Computed values

r2SCAN+rVV10 gives Ba4SbPO (I4mm) a mean Bader basin volume (Ba) of 29.3 Å³, a mean Bader basin volume (Sb) of 58.2 Å³, a mean Bader basin volume (P) of 46.2 Å³ and a mean Bader basin volume (O) of 16.3 Å³.
r2SCAN gives orthorhombic MgMn3Rh4 (Pmmm) a volume of 14.1 Å³/atom.
r2SCAN+rVV10 gives monoclinic Pt2SnS6 (C2/m) (T/K = 600) a median speed (heat carriers along the worst direction) of 1.1 km/s and a median lifetime (heat carriers along the worst direction) of 39 ps.
r2SCAN predicts that La2CoGaC (P4/mmm) has a largest spin moment within a sphere of 1.38 μB.
PET-OMat-S (machine-learned potential) predicts that HfVSi2O7 (C2) has a volume of 12.0 Å³/atom.
PBEsol gives Cu2ZnBr4 (P-42m) (remark: doubtful) a mean electronic relative permittivity of 4.936 and a long-wavelength refractive index (mean over directions) of 2.222.
r2SCAN gives monoclinic Nb6W2Mo (C2/m) an interband ε2 (3 eV) of 19 and an interband ε2 (5 eV) of 23.
r2SCAN with HSE06 band edges predicts that magnesium-site praseodymium (PrMg) in normal spinel dimagnesium titanate (remark: further charges may be stable) has an emission width at 300 K (hole capture at charge 0) of 0.61 eV.